DFT results

1. Mg4Pt3Zn (I4/mmm): DFT (r2SCAN) ΔE_hull 44 meV/atom, cohesion energy 3.89 eV per atom, density of states at the Fermi level 0.29 per eV per atom, bare electronic specific heat coefficient γ 5.52 mJ/(mol K²), mass density 9.82 g/cc, energy of formation including the spin-orbit interaction -0.693 eV per atom
2. NiAg2 (C2/m), at 16 GPa: PBEsol+DMFT Sommerfeld coefficient 7.713 mJ/(mol K²)
3. Ti4AuC2 (Cmcm): DFT (r2SCAN) ΔE_hull 60 meV/atom, cohesion energy 6.09 eV per atom, density of states at the Fermi level 0.50 per eV per atom, bare electronic specific heat coefficient γ 8.26 mJ/(mol K²), mass density 7.32 g/cc, energy of formation including the spin-orbit interaction -0.767 eV per atom
4. ScAu5 (Cmmm): DFT (r2SCAN) ΔE_hull 71 meV/atom, cohesion energy 3.94 eV per atom, density of states at the Fermi level 0.35 per eV per atom, bare electronic specific heat coefficient γ 4.98 mJ/(mol K²), mass density 15.94 g/cc, energy of formation including the spin-orbit interaction -0.425 eV per atom
5. Ca4PdAu3 (Pmm2): DFT (r2SCAN) ΔE_hull 2 meV/atom, cohesion energy 3.66 eV per atom, density of states at the Fermi level 0.41 per eV per atom, bare electronic specific heat coefficient γ 7.76 mJ/(mol K²), mass density 7.19 g/cc, energy of formation including the spin-orbit interaction -0.819 eV per atom
6. ordered Cd0.5Zn0.5Se0.5S0.5 (R3m): DFT (r2SCAN) vibrational contribution to the entropy at 50 K 11.8 J/(mol K), vibrational contribution to the entropy at 100 K 28.8 J/(mol K), vibrational contribution to the entropy at 200 K 55.8 J/(mol K), vibrational contribution to the entropy at 298 K 74.0 J/(mol K), vibrational contribution to the entropy at 600 K 107.6 J/(mol K), vibrational contribution to the entropy at 1000 K 133.0 J/(mol K)
7. La2Mg4RuIr (Amm2): DFT (r2SCAN) ΔE_hull 23 meV/atom, cohesion energy 3.85 eV per atom, density of states at the Fermi level 0.76 per eV per atom, bare electronic specific heat coefficient γ 14.24 mJ/(mol K²), mass density 6.00 g/cc, energy of formation including the spin-orbit interaction -0.327 eV per atom
8. LaPdSn (P-62m): PBEsol+DMFT Sommerfeld coefficient 2.241 mJ/(mol K²)
9. gray antimony (Sb): r²SCAN+rVV10 constant-volume heat capacity (Cv, 50 K) 13.1 J/(mol K), constant-volume heat capacity (Cv, 100 K) 20.6 J/(mol K), constant-volume heat capacity (Cv, 200 K) 23.7 J/(mol K), constant-volume heat capacity (Cv, 298 K) 24.4 J/(mol K), constant-volume heat capacity (Cv, 600 K) 24.8 J/(mol K), constant-volume heat capacity (Cv, 1000 K) 24.9 J/(mol K) [expt.: heat capacity 25 J/(mol K) (trigonal, 300 K)]
10. Ni4RhPt (P4/mmm): DFT (r2SCAN) ΔE_hull 54 meV/atom, cohesion energy 4.96 eV per atom, density of states at the Fermi level 1.18 per eV per atom, bare electronic specific heat coefficient γ 16.68 mJ/(mol K²), mass density 12.19 g/cc, energy of formation including the spin-orbit interaction -0.005 eV per atom
11. Ba2SnOF6 (Cc): DFT (r2SCAN) vibrational contribution to the entropy at 50 K 30 J/(mol K), vibrational contribution to the entropy at 100 K 94 J/(mol K), vibrational contribution to the entropy at 200 K 206 J/(mol K), vibrational contribution to the entropy at 298 K 289 J/(mol K), vibrational contribution to the entropy at 600 K 450 J/(mol K), vibrational contribution to the entropy at 1000 K 574 J/(mol K)
12. VPd2Au (Fmmm): PBEsol+DMFT Sommerfeld coefficient 33.552 mJ/(mol K²)
13. Ti2Zn2Al (Cmmm): DFT (r2SCAN) ΔE_hull 21 meV/atom, cohesion energy 3.51 eV per atom, density of states at the Fermi level 0.46 per eV per atom, bare electronic specific heat coefficient γ 5.45 mJ/(mol K²), mass density 5.46 g/cc
14. SrSnSiO5 (C2/c): DFT (r2SCAN) constant-volume heat capacity (Cv, 50 K) 22.4 J/(mol K), constant-volume heat capacity (Cv, 100 K) 59.2 J/(mol K), constant-volume heat capacity (Cv, 200 K) 111.2 J/(mol K), constant-volume heat capacity (Cv, 298 K) 142.4 J/(mol K), constant-volume heat capacity (Cv, 600 K) 179.2 J/(mol K), constant-volume heat capacity (Cv, 1000 K) 192.0 J/(mol K)
15. MgFeW2N4 (P21/m): DFT (r2SCAN) ΔE_hull 49 meV/atom, cohesion energy 5.87 eV per atom, density of states at the Fermi level 0.08 per eV per atom, bare electronic specific heat coefficient γ 1.60 mJ/(mol K²), mass density 10.58 g/cc, energy of formation including the spin-orbit interaction -0.673 eV per atom
16. CaZn5 (Pnma): DFT (r2SCAN) ΔE_hull 16 meV/atom, cohesion energy 1.82 eV per atom, density of states at the Fermi level 0.36 per eV per atom, bare electronic specific heat coefficient γ 5.16 mJ/(mol K²), mass density 5.72 g/cc
17. AgIrCl6 (C2): r²SCAN+rVV10 constant-volume heat capacity (Cv, 50 K) 62.4 J/(mol K), constant-volume heat capacity (Cv, 100 K) 120.0 J/(mol K), constant-volume heat capacity (Cv, 200 K) 170.4 J/(mol K), constant-volume heat capacity (Cv, 298 K) 184.8 J/(mol K), constant-volume heat capacity (Cv, 600 K) 196.0 J/(mol K), constant-volume heat capacity (Cv, 1000 K) 198.4 J/(mol K)
18. La3Ag4Si2 (C2/m): DFT (r2SCAN) ΔE_hull 29 meV/atom, cohesion energy 4.11 eV per atom, density of states at the Fermi level 0.29 per eV per atom, bare electronic specific heat coefficient γ 6.21 mJ/(mol K²), mass density 6.91 g/cc
19. Ti2Sn (P63/mmc): DFT (r2SCAN) softest optical mode frequency at q = 0 (negative if unstable) 77.55 1/cm, directionally averaged linear coefficient of thermal expansion (CTE) at 300 K 10.36 ppm/°C, basal-plane linear expansion coefficient α_⊥ at 300 K 8.649 ppm/°C, linear thermal expansion coefficient parallel to the c axis at 300 K 13.77 ppm/°C, Gruneisen gamma at 300 K 1.768, molar heat capacity at constant pressure and 300 K 72.21 J/(mol K)
20. Mo2RuNi (P4/mmm): PBEsol+DMFT Sommerfeld coefficient 7.964 mJ/(mol K²)
21. TiPt9Cu2 (P4/mmm): DFT (r2SCAN) ΔE_hull 17 meV/atom, cohesion energy 5.71 eV per atom, density of states at the Fermi level 1.07 per eV per atom, bare electronic specific heat coefficient γ 30.4 mJ/(mol K²), mass density 18.26 g/cc, energy of formation including the spin-orbit interaction -0.392 eV per atom
22. Mg3Ir4Al (P4/mmm): DFT (r2SCAN) ΔE_hull 57 meV/atom, cohesion energy 5.18 eV per atom, density of states at the Fermi level 0.45 per eV per atom, bare electronic specific heat coefficient γ 8.48 mJ/(mol K²), mass density 12.54 g/cc, energy of formation including the spin-orbit interaction -0.503 eV per atom
23. LaNi10Si2 (Immm): DFT (r2SCAN) ΔE_hull 82 meV/atom, cohesion energy 4.92 eV per atom, density of states at the Fermi level 0.74 per eV per atom, bare electronic specific heat coefficient γ 22.5 mJ/(mol K²), mass density 8.23 g/cc
24. AlB2-type TiB2 (P6/mmm): PBEsol+DMFT at 600 K with a fixed double counting minimum of the magnetic-ion character at the VBM and at the CBM (DMFT, 0 if gapless or if the gap is set by a wide band) 0.00 %, electronic heat capacity coefficient by DMFT 1.098 mJ/(mol K²) [expt.: Sommerfeld coefficient 1.08 mJ/(mol K²)]